DFT results

According to PBE0, a nitrogen–zinc defect pair (N(O)–Zn(Al)) in corundum (alumina) has a binding energy Eb for N(O)^2+ + Zn(Al)^0 → (N(O)-Zn(Al))^2+ (positive = bound) of 2.17 eV, a binding energy Eb for N(O)^+ + Zn(Al)^- → (N(O)-Zn(Al))^0 (positive = bound) of 0.97 eV, a binding energy Eb for N(O)^0 + Zn(Al)^- → (N(O)-Zn(Al))^- (positive = bound) of 0.19 eV and a binding energy Eb for N(O)^- + Zn(Al)^- → (N(O)-Zn(Al))^2- (positive = bound) of -0.65 eV.